Simulation summary

At the r2SCAN+rVV10 level, ordered Ca3Sb1.5As0.5 (space group P2_1/c, no. 14) shows a mean Bader charge on calcium atoms of 1.41 e, a mean Bader charge on antimony atoms of -2.11 e and a mean Bader charge on arsenic atoms of -2.14 e.
According to DFT (r2SCAN), Mg3CuZn2 (space group Cmmm) has a mean Bader charge on magnesium atoms of 1.55 e, a mean Bader charge on copper atoms of -1.72 e and a mean Bader charge on zinc atoms of -1.46 e.